Computed values

B2 ScIr [Pm-3m], (100) surface / r²SCAN / γ_surf: 2.3 J m-2